Simulation summary

* Hf3Se (Cmcm): optPBE-vdW average DOS within approximately ±0.2 eV of the Fermi level 0.670 states/eV per atom
* NbNi3 (Pmmn), -3% uniaxial strain along [100], other dimensions held: HSE06 average DOS within approximately ±0.2 eV of the Fermi level 0.389 states/eV per atom, total energy per atom referenced to zero strain 14.08 meV atom⁻¹, stress along the uniaxial loading direction (positive for tension) -12.82 GPa
* Zr2Pd4ZnAl (P-3m1): PBEsol average DOS within approximately ±0.2 eV of the Fermi level 0.646 states/eV per atom, shear modulus (VRH average) 50.93 GPa, VRH-averaged elastic modulus E 138.1 GPa, elastic modulus C11 235.3 GPa, elastic modulus C12 133.9 GPa, elastic modulus C13 109.9 GPa
* Ca2Pd3Si (R-3m, no. 166): HISS average DOS within approximately ±0.2 eV of the Fermi level 0.165 states/eV per atom, shear modulus (VRH average) 36.37 GPa, VRH-averaged elastic modulus E 97.03 GPa, elastic modulus C11 159.2 GPa, elastic modulus C12 61.13 GPa, elastic modulus C13 62.37 GPa